Calculated properties

Crystal	Symmetry	Functional	Result
AgSi2Sb2As	Cc	PET-OMat-S (machine-learned potential)	cell volume V (24 atoms) 646.6 Å³
In3GaTe4	I-42m	r2SCAN	volume of the unit cell 514.9 Å³; number of atoms in the cell 16
Sc3Zr	P-6m2	PET-OMat-S (machine-learned potential)	unit cell volume 97.07 Å³; number of atoms in the cell 4
PuAcLiO5	C2/c	r2SCAN	conventional cell volume 495.7 Å³; number of formula units Z 4
SnSrNa2Br6	R3	r2SCAN+rVV10+SOC	conventional cell volume (hexagonal axes) 969.1 Å³; number of atoms in the cell 30
CoSc5	Cmcm	r2SCAN	unit cell volume 533.0 Å³; number of atoms in the cell 24
V5Cr2Li5O12	P1	r2SCAN+U	unit cell volume 213.8 Å³; number of formula units Z 1
Lu3NbO7	Cmcm	PBEsol	conventional cell volume 541.6 Å³; number of atoms in the cell 44
Mo6BGe2	P-31m	PET-MAD-S 1.6 (machine-learned potential)	volume of the conventional unit cell (Z = 1) 147.6 Å³
Cu6TaVTe8	P-4m2	PBEsol	unit-cell volume (Z = 1) 396.4 Å³
AlCoKF6	Imma	PBE+U	volume of the conventional unit cell (36 atoms) 521.3 Å³
Ti3YGdN5	R3m	r2SCAN	unit cell volume (hexagonal axes) 340.2 Å³; number of atoms in the cell 30; volume per atom 11.34 Å³
Y2GeI2	R-3m	PBE+D3(BJ)	cell volume V (hexagonal axes, 15 atoms) 475.3 Å³
θ-Al2O3	C2/m	rigid-ion Morse (force field)	unit cell volume (Z = 4) 178.7 Å³
AlOs3	Fm-3m	r2SCAN	cell volume (16 atoms) 225.3 Å³; volume per atom 14.08 Å³
InY2N3	P-3m1	PBEsol	unit cell volume (Z = 1) 82.09 Å³